First-principles data

* lanthanum oxide bromide (P4/nmm): r2SCAN highest directional κL at 300 K (r2SCAN+vdW) 6.62 W/(m·K)
* lead bromoiodide (Pnma), thallium atom occupying a lead lattice site: HSE06 (1+/1-) thermodynamic transition level above the valence band edge 0.55 eV, (1+/1-) thermodynamic transition level below the conduction band edge 2.71 eV
* ThIrGa (P-62m): r2SCAN average Bader volume of Th 21.2 Å^3, average Bader volume of Ir 24.5 Å^3, average Bader volume of Ga 16.0 Å^3
* LaAu5In (I-4m2): r2SCAN La 5d contribution to N(EF) in states per eV per La atom 0.95, La 4f contribution to N(EF) in states per eV per La atom 0.15, Au 5d contribution to N(EF) in states per eV per Au atom 0.076, In 5s contribution to N(EF) in states per eV per In atom 0.081, In 5p contribution to N(EF) in states per eV per In atom 0.40
* Ag6InGa2 (P-1): r2SCAN unscreened Drude plasma frequency ħω_p 6.01 eV, smallest eigenvalue of the unscreened plasma frequency tensor 5.29 eV, lowest plasmon frequency 9.57 eV, LSPR quality factor −ε′/ε″ (λ = 633 nm) 0.90, αs (opaque sample) 24 %, T_lum (film thickness 10 nm) 22 %
* (110)-oriented YAu surface (Cmcm), top layer Y, then Au: r2SCAN E_surf 1.26 J/m²
* Si0.75Y0.25O1.875 glass: r²SCAN+rVV10 (remark: a learned potential made the glass) minimum thermal conductivity at 300 K (Cahill-Pohl model) 0.98 W/(m·K), Cahill–Pohl κ_min in the high-temperature limit 1.1 W/(m·K), longitudinal sound velocity 5.43 km/s, transverse elastic wave velocity 3.09 km/s
* La2O(CN2)2 (C2/c), hole transport: r²SCAN + spin-orbit coupling maximum power factor divided by relaxation time at 300 K 18 ×10¹⁰ W/(m K² s), maximum power factor divided by relaxation time at 600 K 35 ×10¹⁰ W/(m K² s), maximum power factor divided by relaxation time at 900 K 43 ×10¹⁰ W/(m K² s)
* Ba4Bi2O (I4/mmm): r²SCAN+rVV10 computed min. direct gap (incl. SOC) 0.33 eV
* Rh4Ni3PtGe4 (P-43m): PET-OMAD-S (machine-learned potential) volume per atom 14.5 Å³/atom
* Al2WO6 (P4_2/mnm), 2p core orbital of aluminum, reference: aluminium, in space group 225: r2SCAN binding energy below the valence band edge 72.52 eV, ΔBE -0.18 eV, initial-state term of the binding energy shift ΔEB -2.26 eV, screening contribution to the core-level shift 2.08 eV
* Mg3ZnGe2O8 (P-3m1): PBEsol average electron effective mass 0.32 m_0
* Rb3TlPu3Se8 (R-3m): r²SCAN+rVV10 Pu 5f orbital occupancy per atom 5.1, plutonium 5f band centre (filled states only, Fermi level at zero) -1.27 eV, Se 4p orbital occupancy per atom 4.6, selenium 4p band centre (filled states only, Fermi level at zero) -2.25 eV
* Zr3Nb2Sb3 (P63/mcm): r2SCAN net magnetic moment μ 0.00 μ_B/atom
* La3Ni2Sn7 (Cmmm): r2SCAN hyperbolic window width 0.00 eV, interband ε2 averaged over 800–2500 nm 42
* Bi2In2Se5 (P-3m1), conduction electrons: r²SCAN + spin-orbit coupling (remark: The undoped crystal's own electrons and holes change the coefficient by 10 μV/K or more up to 10²¹ per cm³ at 300 K, up to 10²¹ at 600 K and up to 10²¹ at 900 K, and the second set's often at heavier doping and lower temperature too. Those values, of which some even have their sign reversed, hang on the overlap, and on giving electrons and holes the same relaxation time. r2SCAN can close a real gap. HSE06 gives these bands no gap) 900 K Seebeck coefficient when doped to 1e+19 carriers per cubic centimeter -4 μV K⁻¹, 900 K Seebeck coefficient when doped to 1e+21 carriers per cubic centimeter -38 μV K⁻¹
* indium metal (I4/mmm): r2SCAN highest phonon frequency ω_max 113 cm-1, average phonon frequency ⟨ω⟩ 60 cm-1, first-moment Debye temperature 115 K, largest frequency gap in the phonon band structure 0 cm-1, ZPE 11.1 meV per atom, constant-volume specific heat capacity at 298 K 0.215 kJ/(kg K); vs observed: Debye temperature = 109 K (tetragonal)
* Y2GeBr2 (R-3m): LDA volume per atom 26.6 Å³/atom
* Y2Pd3Pt3 (Pmmm): r2SCAN N(EF) including spin-orbit coupling 0.56 per eV per atom
* SrCeCuTe3 (Cmcm): r²SCAN+rVV10 occupied Te 5s band center relative to the valence band maximum -11.11 eV, Te 5p orbital occupancy per atom 4.8, occupied Te 5p band center relative to the valence band maximum -2.71 eV
* Ti2Pt3 (Cmcm): SOGGA volume per atom 15.1 Å³/atom
* YAs/CdSe(10-10) stack: r²SCAN with HSE06 band edges (remark: this method failed a lab check: a barrier's change between two contacts on one III–V crystal; this method failed a lab check: a barrier's change between two nitrides or other such compounds on Si or Ge) φBn -0.229 eV, φBp 1.64 eV
* Fr2Zn3F8 (C2/m): r2SCAN volume per atom 18.1 Å³/atom
* La2RhPdB2N2 (P-4m2): HSE12 density of states within about 0.2 eV of the Fermi energy 0.201 states/eV per atom, modulus of rigidity (Hill average) 80.10 GPa, E_VRH 207.0 GPa, elastic stiffness coefficient c11 241.6 GPa, elastic stiffness coefficient c12 119.4 GPa, elastic stiffness coefficient c13 117.7 GPa